DFT results

When Ra2CuSi2O7 (space group P-421m) is calculated with r2SCAN, the in-plane (ab) hole effective mass is 2.6 m_e. When Ca2GeP2 (space group Cmc21) is calculated with r2SCAN, the hole eff. mass (b direction) is 0.22 m_e, the a-axis hole effective mass is 0.26 m_e and the hole effective mass along the c axis is 0.82 m_e. We ran r2SCAN+U on LiTl2V3F12 (space group R-3m) and found that its in-plane (ab) hole effective mass is 3.7 m_e. We ran r2SCAN+rVV10 on K2TiTeS2 (space group Cmcm) and found that its hole eff. mass (b direction) is 0.36 m_e, its hole effective mass along the c axis is 0.88 m_e and its a-axis hole effective mass is 5.6 m_e. When RbLiThCl6 (space group P-31c) is calculated with r2SCAN+rVV10, the in-plane (ab) hole effective mass is 23 m_e and the hole effective mass along the c axis is 29 m_e. When C12H8Br2O4S2 (space group C2/c) is calculated with r2SCAN+rVV10, the m_h at 20° to the (100) plane normal is 0.78 m_e, the hole eff. mass (b direction) is 2.5 m_e and the effective mass of holes at 20° to the c-axis is 7.5 m_e. We ran r2SCAN+U on Ni3TiSn2(PO4)6 (space group R3) and found that its in-plane (ab) hole effective mass is 13 m_e and its hole effective mass along the c axis is 11 m_e. We ran r2SCAN+U on MnSbO4 (space group Pnc2) and found that its hole eff. mass (b direction) is 4.8 m_e, its hole effective mass along the c axis is 5.4 m_e and its a-axis hole effective mass is 12 m_e. When LiPb2YTe4 (space group P2/m) is calculated with r2SCAN+rVV10, the m_h at 6° to [100] is 0.21 m_e, the hole eff. mass (b direction) is 0.26 m_e and the effective mass of holes at 6° to the ab-plane normal is 0.33 m_e. When MnCr2GeSe6 (space group R3) is calculated with r2SCAN, the in-plane (ab) hole effective mass is 0.76 m_e and the hole effective mass along the c axis is 1.9 m_e. We ran r2SCAN on SnF4 (space group I41/a) and found that its in-plane (ab) hole effective mass is 8.9 m_e and its hole effective mass along the c axis is 2.1 m_e. When C13H10NO2P (space group C2) is calculated with r2SCAN+rVV10, the hole effective mass m_h* at 6° to the [10−1] axis is 4.2 m_e, the hole effective mass m_h* at 30° to the [101] axis is 12 m_e and the hole eff. mass (b direction) is 30 m_e.